Simulation summary

Crystal; Symmetry; Theory; Result
tetragonal Hf2PdH2; I4/mmm, No. 139; PBEsol; "logarithmic mean energy of the phonons that couple 10.3 meV; London penetration depth without defects 53 nm; coherence length without defects 66 nm; spread of the superconducting gap over the Fermi surface 53 %; product of λ and the phonons' mean square energy 1314 meV²; thermodynamic critical field at 0 K 71 mT"
orthorhombic LaPb2; Cmmm, No. 65; PBEsol; "logarithmic mean energy of the phonons that couple 7.1 meV; London penetration depth without defects 58 nm; coherence length without defects 1536 nm; product of λ and the phonons' mean square energy 37 meV²"